Simulation summary

Q: What does DFT (PBEsol) give for Ti6AlInC2 [Fm-3m]?
A: The theoretical band gap is 0.00 eV.

Task: estimate the r2SCAN+rVV10 result for La2SnS4 [Cc].
Answer: density 5.13 g/cm³, energy above competing phases 27 meV/atom and cohesive energy 5.40 eV/atom

Q: What does vdW-DF3-opt2 give for AlCl3F6 [R-3, No. 148]?
A: The density is 2.39 g/cm³ and the energy above competing phases is 172 meV/atom.

Task: estimate the r2SCAN meta-GGA result for Cu4Mn7O16 [C2/m, No. 12].
Answer: density 5.38 g/cm³, energy above competing phases 33 meV/atom and cohesive energy 4.75 eV/atom

Task: estimate the DFT-LDA result for Ba3HfZr2O9 [Cmmm, No. 65].
Answer: mean electron effective mass 0.47 electron masses

Q: What does DFT (PBE) give for AuCu3-type YPt3 (biaxially strained by +2% in the (001) plane)?
A: The density of states within about 0.2 eV of the Fermi level is 0.738 states/eV per atom, the mean Fermi velocity is 3.829 10⁵ m/s, the energy relative to the unstrained cell is 9.186 meV/atom and the mean in-plane stress, positive in tension is 4.020 GPa.

Task: estimate the r2SCAN+rVV10 result for NaAgTe [P63mc, No. 186].
Answer: volume 24.4 Å³ per atom

Task: estimate the DD-r2SCANH with spin-orbit coupling result for AgHgNO3 [Imm2, No. 44].
Answer: excess of the least direct gap over the band gap by DD-r2SCANH 0.08 eV

Q: What does r2SCAN meta-GGA give for Zr4H5 [P-42m, No. 111]?
A: The density is 5.76 g/cm³, the energy above competing phases is 10 meV/atom, the cohesive energy is 4.35 eV/atom and the states at Fermi level is 0.43 per eV per atom.

Q: What does r2SCAN meta-GGA give for K2LiNbO4 [Pc]?
A: The formation energy is -2.45 eV per atom.

Q: What does HSE06@PBE give for a two-dimensional structure of ordered W0.5Mo0.5S2 (uniaxial strain of +2% in the sheet plane, transverse to the shortest primitive vector, no Poisson relaxation)?
A: The theoretical smallest direct gap is 2.145 eV.

Q: What does r2SCAN meta-GGA give for Yb2In [Pnma, No. 62]?
A: The net magnetic moment is 0.00 μB per atom.